DFT results

sphalerite-type CdSe / HSE06+D3 / calculated smallest valence-to-conduction band separation at the same k-point 1.58 eV / calculated fundamental gap including spin–orbit effects 1.45 eV / mass per unit volume 5.73 g cm⁻³ / signed distance to the hull of all other phases (positive above) -348 meV/atom [measured: band gap 1.7 eV (sphalerite, 300 K, direct), band gap 1.7 eV (zincblende, 300 K), density 5.674 g/cm³ (sphalerite)]